Calculated properties

Crystal	System	Theory	Remark	Result	experimental value
h-boron nitride	C–N defect pair (CB–NB)	DFT (r2SCAN)	some electrons of C_B–N_B(-2) may be the host's own; the host may rearrange around N_B(-1)	binding energy (positive if they attract) (C_B(-1) + N_B(-1) → C_B–N_B(-2)) 1.67 eV	-
β-beryllium oxide	under biaxial strain of +3% in the (110) plane	DFT (r2SCAN)	-	lowest optical phonon at the zone centre (negative if imaginary) 198.4 cm⁻¹; mean electronic relative permittivity 2.895; long-wavelength refractive index (mean over directions) 1.701	unstrained BeO (P63mc): electronic permittivity = 2.9 (from n squared); unstrained BeO (hexagonal, P63mc): refractive index = 1.72 (at 589 nm)